Calculated properties

We ran GGA-PBEsol on TaWRu2Co2 (Imm2) and found that its unit-cell volume (12 atoms) is 160.7 Å³.

When Pr$_2$O$_2$S (#164) is calculated with SevenNet-l3i5 (machine-learned potential), the unit-cell volume is 96.67 Å³, the number of atoms in the cell is 5 and the volume per atom is 19.33 Å³.

We ran r²SCAN on Cu$_3$AsSe$_4$ (#121) and found that its unit-cell volume (16 atoms) is 342.2 Å³.

When MgZn$_2$Te$_3$ (#164) is calculated with r²SCAN, the unit-cell volume is 293.7 Å³ and the number of atoms in the cell is 12.

We ran r2SCAN+rVV10 on AgHgInS3 (C2221) and found that its unit-cell volume (24 atoms) is 590.2 Å³.

When PbAl$_2$Te$_4$ (#97) is calculated with r2SCAN+rVV10, the unit-cell volume is 448.3 Å³, the number of atoms in the cell is 14 and the volume per atom is 32.02 Å³.

When Ta2CrFeRu2 (C2/m) is calculated with GGA-PBEsol, the unit-cell volume (Z = 2) is 168.2 Å³.

We ran LDA on PbMn2Br6 (C2/m) and found that its unit-cell volume (Z = 2) is 496.1 Å³.

We ran PBE+D3(BJ) on Ge2Se3S (Cm) and found that its unit-cell volume (12 atoms) is 330.4 Å³ and its volume per atom is 27.53 Å³.

We ran MEAM (force field) on B2 AlPd (#221) and found that its unit-cell volume is 26.47 Å³, its number of formula units Z is 1 and its volume per atom is 13.23 Å³.

When cubic Na$_3$SbSe$_4$ (#217) is calculated with GGA-PBEsol, the unit-cell volume is 405.9 Å³, the number of formula units Z is 2 and the volume per atom is 25.37 Å³.

We ran GGA-PBEsol on ordered In$_{0.5}$Ga$_{0.5}$P$_{0.5}$Sb$_{0.5}$ (#160) and found that its unit-cell volume (hexagonal axes) is 648.5 Å³, its number of atoms in the cell is 24 and its volume per atom is 27.02 Å³.

We ran HSE on ScCsTe$_2$O$_8$ (#164) and found that its unit-cell volume is 254.8 Å³ and its number of atoms in the cell is 12.

We ran HSE on MnSn$_2$O$_5$ (#63) and found that its unit-cell volume is 428.5 Å³, its number of atoms in the cell is 32 and its volume per atom is 13.39 Å³.

When MnCo3Ni4Al8 (I4/mmm) is calculated with GGA-PBEsol, the unit-cell volume (Z = 2) is 370.6 Å³.

We ran r²SCAN on Sc$_6$Ag$_5$Zn (#71) and found that its unit-cell volume (Z = 2) is 472.8 Å³.

When Li$_2$BaCaSb$_2$ (#164) is calculated with r²SCAN, the unit-cell volume is 168.1 Å³ and the number of formula units Z is 1.

When LuTaSe$_4$ (#13) is calculated with GGA-PBEsol, the unit-cell volume is 283.4 Å³ and the number of formula units Z is 2.

When Na$_5$SrCaP$_3$ (#119) is calculated with GGA-PBE, the unit-cell volume is 519.7 Å³ and the number of formula units Z is 2.

We ran PET-MAD-S 1.6 (machine-learned potential) on ZrPt2 (Immm) and found that its unit-cell volume is 105.4 Å³ and its number of formula units Z is 2.

When NiAs-type TiSb (#194) is calculated with LDA, the unit-cell volume is 82.92 Å³, the number of formula units Z is 2 and the volume per atom is 20.73 Å³.

We ran LDA on Tl3VSe4 (I-43m) and found that its unit-cell volume is 425.3 Å³ and its number of formula units Z is 2.

When ordered AgZnAl$_{0.5}$Ga$_{0.5}$Se$_3$ (#1) is calculated with r²SCAN, the unit-cell volume is 289.2 Å³ and the number of atoms in the cell is 12.

When BaHfSi₂O₇ (C2) is calculated with r²SCAN, the unit-cell volume (22 atoms) is 293.7 Å³.